Compound & Symmetry & Functional & Optical anisotropy Δn (ne − no) \\
\hline
O8 P1 Sc2 V1 & No. 119 & GGA-PBEsol & 0.211 \\